r2SCAN meta-GGA run on SrZrNbIr2 [I-4m2] finished: bulk modulus = 132 GPa